r2SCAN + spin-orbit coupling gives Cs2FeSe2 in Ibam, No. 72 an iron orbital moment m_orb for S ∥ c of 0.063 Bohr magnetons and an orbital moment of Fe for a-axis magnetisation of 0.061 Bohr magnetons.

r2SCAN + spin-orbit coupling gives Fe3Co4Ga in P4/mmm, No. 123 a cobalt orbital moment m_orb for S ∥ c of 0.051 Bohr magnetons and an orbital moment of Co for a-axis magnetisation of 0.050 Bohr magnetons.